First-principles data

hexagonal potassium hexafluorosilicate (space group P6_3mc) by r²SCAN => ferroelectric switching barrier (upper bound) 643 meV atom⁻¹, polar well depth ΔE per atom (upper bound) 46.1 meV atom⁻¹, upper bound on the ideal switching field 201 MV/cm, energy difference ΔE (non-polar reference minus polar structure) 643 meV atom⁻¹
Na6MnSe4 (space group P6_3mc) by r2SCAN+rVV10 => ferroelectric switching barrier (upper bound) 50.5 meV atom⁻¹, polar well depth ΔE per atom (upper bound) 50.5 meV atom⁻¹, energy difference ΔE (non-polar reference minus polar structure) 50.5 meV atom⁻¹